Simulation summary

Al20Ga3Nb5Sc2 (space group Amm2) by r2SCAN => cell volume (60 atoms) 970.2 Å³, volume per atom 16.17 Å³
YLaCF (space group R3m) by r2SCAN => cell volume V (hexagonal axes) 213.5 Å³, number of formula units Z 3, volume per atom 17.79 Å³
Au5Ba2Sb2As (space group P-4m2) by r2SCAN => volume of the conventional unit cell 261.9 Å³, number of atoms in the cell 10
Heusler AlAu2Mn by PBEsol => cell volume (Z = 4) 249.2 Å³
NiSr2O3F (space group I4mm) by r2SCAN+U => conventional cell volume 185.4 Å³, number of formula units Z 2, volume per atom 13.24 Å³
VNbTaC3 (space group P-6) by PET-OMat-S (machine-learned potential) => unit-cell volume (Z = 1) 68.45 Å³, volume per atom 11.41 Å³
Mg4CdPbBi2 (space group R3m) by r2SCAN => unit-cell volume (hexagonal axes) 666.7 Å³, number of atoms in the cell 24
AgCaSi (space group Imm2) by r2SCAN => cell volume V (Z = 4) 246.4 Å³, volume per atom 20.53 Å³
Cu5TeS4 (space group R-3m) by r2SCAN+rVV10 => unit cell volume (hexagonal axes) 1072 Å³, number of formula units Z 6
RuPdSi (space group P-62m) by PBEsol => unit cell volume 123.4 Å³, number of atoms in the cell 9
alpha-calcium pentafluoroaluminate (space group C2/c) by HSEsol => unit cell volume (28 atoms) 360.1 Å³
Cu4PtU (space group F-43m) by MACE-MPA-0 (machine-learned potential) => unit cell volume 352.3 Å³, number of atoms in the cell 24
CrPtS2 (space group R-3m) by PBEsol => unit-cell volume (hexagonal axes, Z = 3) 172.9 Å³, volume per atom 14.41 Å³
V4W (space group R-3m) by vdW-DF-cx => unit cell volume (hexagonal axes, Z = 3) 205.6 Å³
Mg3Hg3Se5Te (space group P3m1) by r2SCAN => volume of the unit cell 348.6 Å³, number of formula units Z 1, volume per atom 29.05 Å³
Ni2LuSi2 (space group I4/mmm) by r2SCAN => unit cell volume 142.5 Å³, number of formula units Z 2, volume per atom 14.25 Å³
Hg3BeS4 (space group P-43m) by optB86b-vdW => unit cell volume 181.2 Å³, number of formula units Z 1
chalcopyrite cadmium tin phosphide by LDA => unit-cell volume 389.9 Å³, number of formula units Z 4
Al3CuSiAs4Se (space group P1) by r2SCAN => volume of the conventional unit cell (10 atoms) 219.1 Å³
chalcopyrite CuGaTe2 (space group I-42d) by PET-OMAD-S (machine-learned potential) => conventional cell volume 430.8 Å³, number of atoms in the cell 16
Sn4STe3 (space group R-3m) by r2SCAN0+SOC => volume of the conventional unit cell (hexagonal axes) 718.8 Å³, number of formula units Z 3
Sr2Ag6In (space group P-3m1) by r2SCAN => volume of the unit cell 208.8 Å³, number of formula units Z 1
LaAcRb2Se4 (space group P2/m) by r2SCAN+SOC => unit-cell volume 283.7 Å³, number of atoms in the cell 8
Be5CaP4 (space group P2_1/c) by r2SCAN => cell volume V 586.0 Å³, number of formula units Z 4, volume per atom 14.65 Å³